Computed values

## Tl₃(B₁₂H₁₂)Cl in R3̄m, rhombohedral
r2SCAN meta-GGA results
effective hole mass parallel to the ab plane: 2.1 m0
mh* (∥ c): 1.8 m0